DFT (r2SCAN) run on SnCuYS3 (P2_1/m) (remark: without LO-TO splitting) finished: top zone-centre optical mode = 303 cm^-1
r²SCAN+U run on MnK2Cl6 (Fm-3m) finished: F_vib including zero-point energy at 50 K = 27 meV per atom, F_vib including zero-point energy at 100 K = 21 meV per atom, F_vib including zero-point energy at 200 K = -3 meV per atom, F_vib including zero-point energy at 298 K = -39 meV per atom, F_vib including zero-point energy at 600 K = -190 meV per atom, F_vib including zero-point energy at 1000 K = -450 meV per atom
r²SCAN+rVV10 run on C16H15Cl2NO2S (P-1) finished: unsigned quadrupole coupling constant (QCC) of S = 8.60 MHz, highest zero-field quadrupole resonance frequency of the S nuclei = 4.32 MHz
hybrid DFT (HSE06) run on monoclinic ZrO2 (P2_1/c), oxygen self-interstitial adjacent to titanium on the zirconium site finished: magnetic moment (q = +2) = 0 μ_B, magnetic moment (q = +1) = 1 μ_B, magnetic moment (q = 0) = 0 μ_B, magnetic moment (q = -2) = 0 μ_B
DFT (r2SCAN) run on ReAgF6 (R-3) finished: modulus of rigidity (G) = 5.2 GPa, E = 13.9 GPa, transverse contraction ratio = 0.35, crystal density = 5.49 g/cc, inverse volume compressibility = 14.9 GPa, A^U = 7.8
DFT (r2SCAN) run on Bi4Ti4Hf (I4/m) finished: bulk modulus K = 54 GPa
DFT (r2SCAN) run on Cu18Mg4LaBa (P-6m2) finished: modulus of rigidity (G) = 41 GPa, E = 107 GPa
DFT (r2SCAN) run on InCo2FeN (P4/mmm) finished: bulk modulus K = 203 GPa
r²SCAN+U run on PuLaRb2O6 (Fm-3m) finished: V/N = 17.1 Å3/atom
DFT (r2SCAN) run on GaPt6Ba2Ge (R-3m) finished: dip position in the reflection spectrum = 520 nm, reflectivity at the dip wavelength = 47 %
DFT (r2SCAN) run on W2Pr2O9 (P2_1/c) finished: average atomic basin volume of praseodymium from Bader analysis = 16.6 Å^3, average atomic basin volume of tungsten from Bader analysis = 8.9 Å^3, average atomic basin volume of oxygen from Bader analysis = 13.2 Å^3
DFT (r2SCAN) run on SrCa3Pd (Pm) finished: V/N = 36.6 Å3/atom
r²SCAN+U run on LiCdCoF6 (C2/c) finished: calculated VBM–CBM gap = 2.25 eV
BEEF-vdW run on InScLiCa (F-43m) finished: E_f = -0.20 eV atom⁻¹
a fit to the RPA's screening (on r²SCAN's bands) run on TlLaS2 (R-3m) finished: range-separation parameter = 1.23 Å⁻¹
DFT-LDA run on Co2Si2Ge (P-3m1), on the lattice of Co2Ga2Ge finished: N(E) within ~0.2 eV of E_F = 0.381 states/eV per atom
r²SCAN shifted to the HSE06 gap run on NbLa2O5 (I4/m) finished: calculated energy difference ΔE (absorption onset minus band gap) = 0.01 eV, absorption threshold for vertical transitions at α = 10 μm⁻¹ = 2.49 eV, 589 nm absorption coefficient due to k-conserving transitions = 0.00 per μm, photovoltaic efficiency limit of a 0.5 μm film from direct optical transitions = 12.7 %
r²SCAN+rVV10 shifted to the HSE06 gap run on Cs2PdICl3 (Amm2) finished: zero-frequency electronic refractive index = 1.79, ε_inf = 3.20, index of refraction n for 589 nm light = 1.85, long-wavelength birefringence = 0.244, birefringence at a wavelength of 589 nm = 0.311, absorption threshold for vertical transitions at α = 1 μm⁻¹ = 3.13 eV
DFT (r2SCAN) run on MgCd2Zn3Se6 (P3m1) (remark: without LO-TO splitting) finished: top zone-centre optical mode = 316 cm^-1
DFT (r2SCAN) run on Cu2SbAs (Amm2) finished: volume-normalized absorption cross section of a small nanosphere in water (400–700 nm) = 21 μm²/μm³, volume-normalized absorption cross section of a small nanosphere in water (700–1350 nm) = 4.0 μm²/μm³
hybrid DFT (HSE06) run on YbCoH3 (Pm-3m) finished: calculated minimum vertical gap between the valence and conduction bands = 2.69 eV
hybrid DFT (HSE06) run on C-type Y2O3, strontium on the yttrium site, site 8a at 0 0 0 (remark: further charges may be stable) finished: zero-phonon energy for electron capture at a centre of charge 0 = 5.00 eV, E_rel (e⁻ capture at q = 0) = 1.20 eV, average phonon energy for electron capture in charge state 0 = 48 meV, lower bound on the HR factor for electron capture at charge 0 = 24.8, classical barrier for nonradiative electron capture in the 0 charge state = 3.01 eV, peak photon energy emitted if electron capture by the 0 charge state is radiative = 3.80 eV
DFT (r2SCAN) run on CrW3V2 (Cmmm) finished: imaginary part of the interband dielectric function at 3 eV = 22, imaginary part of the interband dielectric function at 5 eV = 24
r²SCAN+rVV10 and r²SCAN run on GaInZnSe4 (I-4) (remark: signs depend on the cell's orientation) finished: piezoelectric constant e14 = 0.15 C m⁻², piezoelectric constant e15 = 0.02 C m⁻², piezoelectric constant e31 = 0.00 C m⁻², piezoelectric constant e36 = 0.17 C m⁻²